DFT results

According to vdW-DF, CoF2H4O2 (C2/m, no. 12) has a magnetic moment per atom of 0.33 μB/atom. At the DFT (PBEsol) level, Ge3SiTiW (C2, no. 5) shows a bulk modulus of 161 GPa. At the DFT (r2SCAN) level, I2O4Pb3Te (Amm2, no. 38) shows a lowest zone-center optical phonon frequency (negative if imaginary) of 40.39 1/cm, a direction-averaged optical dielectric constant of 6.109 and an orientationally averaged refractive index in the long-wavelength limit of 2.472. According to r2SCAN+rVV10, Cu2Mo2S5 (P21, no. 4) has a magnetic moment per atom of 0.00 μB/atom. According to DFT (PBEsol), Hg2Mg2Te5Zn (I-4m2, no. 119) has a lowest zone-center optical phonon frequency (negative if imaginary) of 19.14 1/cm. According to DFT (r2SCAN), CaMg5Ag2 (Immm) has a calcium 3d density of states at the Fermi energy per eV per calcium atom of 0.64 and a silver 4d density of states at the Fermi energy per eV per silver atom of 0.025. At the r2SCAN+U level, Rb2TlNpF8 (I-4m2) shows a d_NN(Np–F) of 2.19 Å, a d_NN(Rb–F) of 2.82 Å and a d_NN(Tl–F) of 2.82 Å. At the r2SCAN+U level, NiO6TeTi (P-31c, no. 163) shows a d_NN(Te–O) of 1.93 Å, a d_NN(Ti–O) of 1.97 Å and a d_NN(Ni–O) of 2.14 Å. At the r2SCAN+D3(BJ) level, a neutral P antisite on the Sb site (PSb) in AlGaPSb (P2/m, no. 10) (32-atom cell, from the pure elements) shows an E_f of -0.97 eV. At the DFT (r2SCAN) level, Zr2MnCoIr2Al2 (P-4m2) shows a worst-axis resistivity scaling figure of merit ρ_0 × λ of 35.1 ×10⁻¹⁶ Ω m² and a degree of transport spin polarisation of 77 %. According to CHGNet 0.3.0 (machine-learned potential), Mo3V5 (P4/mmm, no. 123) (+1.2% uniaxial strain along [001]) has an E_strained − E_unstrained of 0.723 meV per atom and a uniaxial tensile stress (negative in compression) of 1.331 GPa. According to r2SCAN+rVV10, C8H9NOS (P-1, no. 2) has a d_NN(H–N) of 1.03 Å, a d_NN(C–H) of 1.08 Å, a d_NN(C–O) of 1.33 Å, a smallest carbon–carbon separation d_min of 1.39 Å and a d_NN(C–S) of 1.68 Å. According to DFT (r2SCAN), Ag4Nb (I4/m, no. 87) has a heat of formation of 0.34 eV/atom. At the r2SCAN+rVV10 level, Ba4RhAg (C2/c) shows a barium 5d density of states at the Fermi energy per eV per barium atom of 0.41, a rhodium 4d density of states at the Fermi energy per eV per rhodium atom of 0.11 and a silver 4d density of states at the Fermi energy per eV per silver atom of 0.012. At the DFT (r2SCAN) level, CoFeGaTa (111) (F-43m, no. 216) (top layer 0.25 Co (out of Co), then Ta) shows an E_vac − E_F of 3.83 eV. According to r2SCAN+rVV10, P-421m BaSe3(001) with a R-3c Ga2O3(01-12) overlayer, coincidence cell 2 has a work of separation (WoS) of 0.591 J/m², a shortest interatomic distance across the interface of 2.50 Å and an interfacial dipole of -0.352 eV.